Simulation summary

formula & symmetry & system & theory & average hole effective mass (HSE06) [mₑ] \\
\hline
La₂Pd₂O₅ & P4₂/m & carriers: holes & HSE06 with spin-orbit coupling where it matters, averaged at 300 K, over all directions & 6.22 \\
Mg2CdAs2 & P-3m1 & - & HSE06 with spin-orbit coupling where it matters, averaged at 300 K & 0.40 \\